DFT results

Compound	Space group	Method	Remark	Result
monoclinic ClMgO	C2/m	r2SCAN+D3(BJ)	-	unit cell volume 184.7 Å³; number of formula units Z 4
tetragonal Cd₄SeTe₃	P4̄m2	PET-OMAD-S (machine-learned potential)	-	unit cell volume 261.1 Å³; number of formula units Z 1
BeCd4Se2Te3	Cm	DFT (r2SCAN)	-	unit cell volume (20 atoms) 596.1 Å³; volume per atom 29.80 Å³
tetragonal CaIr₂LaSn₂	P4mm	DFT-PBEsol	-	unit-cell volume (6 atoms) 140.0 Å³
orthorhombic ITeY	Pmmn	r2SCAN+rVV10	-	cell volume V (6 atoms) 228.3 Å³
Tl2NbV5O16	P21/m	DFT (r2SCAN)	-	cell volume 685.9 Å³; number of atoms in the cell 48; volume per atom 14.29 Å³
Cd3Be3S5Se	Cm	PET-OMat-S (machine-learned potential)	-	volume of the conventional unit cell 490.6 Å³; number of formula units Z 2
monoclinic Mg₂N₃Nb	C2/c	DFT (r2SCAN)	-	conventional cell volume (Z = 8) 499.7 Å³
tetragonal CMgSnTi₂	P4/mmm	HISS	-	unit cell volume 76.36 Å³; number of formula units Z 1
tetragonal AlCd₂CuTe₄	I4̄2m	MACE-MPA-0+D3(BJ) (machine-learned potential)	-	cell volume (Z = 2) 495.2 Å³
WGeO4	P4/mmm	MACE-MPA-0 (machine-learned potential)	-	conventional cell volume 60.68 Å³; number of atoms in the cell 6; volume per atom 10.11 Å³
zinc-blende BeSe	-	hybrid DFT (HSE06)	-	unit-cell volume (Z = 4) 136.7 Å³
L12 GeNi₃	Pm3̄m	DFT-PBEsol	-	volume of the conventional unit cell 43.80 Å³; number of atoms in the cell 4
tetragonal Al₄Cu₅	I4/mmm	PET-MAD-S 1.6 (machine-learned potential)	-	conventional cell volume 233.7 Å³; number of formula units Z 2; volume per atom 12.98 Å³
orthorhombic Cs₂MgSe₈Sn₃	P2₁2₁2₁	r2SCAN+rVV10	-	cell volume V 1860 Å³; number of atoms in the cell 56
orthorhombic Cs₂Pt₃Se₂Te₂	Fmm2	DFT-PBE	-	unit cell volume 1224 Å³; number of formula units Z 4
Cs3Bi2I6Cl3	P-3m1	r2SCAN+D3	-	cell volume V 591.1 Å³; number of formula units Z 1; volume per atom 42.22 Å³
orthorhombic HgMg₆O₇	Immm	DFT-PBEsol	-	volume of the conventional unit cell (28 atoms) 285.3 Å³
rhombohedral CdHg₂S₅Zn₂	R3m	hybrid DFT (HSE06)	-	volume of the unit cell (hexagonal axes) 702.0 Å³; number of formula units Z 3
trigonal HgSSn	P3m1	r2SCAN+rVV10	-	cell volume V (3 atoms) 86.34 Å³; volume per atom 28.78 Å³
orthorhombic Ba₃KSbSn	Pmc2₁	r2SCAN+rVV10	-	volume of the conventional unit cell 511.7 Å³; number of formula units Z 2
B1 BrLi	-	PBE+D3	-	unit cell volume 160.3 Å³; number of atoms in the cell 8; volume per atom 20.04 Å³
tetragonal Ag₂F₄Zn	I4̄	DFT (r2SCAN)	-	volume of the unit cell 285.5 Å³; number of formula units Z 2; volume per atom 20.39 Å³
tetragonal BrFeLaNb₂O₇	P4/mmm	DFT (r2SCAN)	-	volume of the conventional unit cell (Z = 1) 180.4 Å³
orthorhombic AlB₂₄Ga₅Mo₁₂Ta₆	Pmmm	DFT (r2SCAN)	-	cell volume 495.4 Å³; number of formula units Z 1
Hf2Ta2CN2	Imm2	r2SCAN+SOC	-	cell volume V (14 atoms) 177.6 Å³
In4Se3	Pnnm	DFT (LDA)	-	volume of the conventional unit cell (28 atoms) 728.8 Å³
Gd3BSb	Pm-3m	DFT (r2SCAN)	-	volume of the conventional unit cell 128.6 Å³; number of atoms in the cell 5
hexagonal P₂Te₃Y₄	P6̄m2	DFT (r2SCAN)	-	conventional cell volume 278.5 Å³; number of formula units Z 1; volume per atom 30.94 Å³
cubic AlCoMnZr	F4̄3m	rSCAN	doubtful	unit cell volume (Z = 4) 243.9 Å³
triclinic AlIn₂MgSr₂	P1	DFT-PBEsol	-	cell volume V (Z = 1) 167.8 Å³
trigonal Bi₄SnTe₇	P3̄m1	rev-vdW-DF2	-	unit-cell volume 412.6 Å³; number of formula units Z 1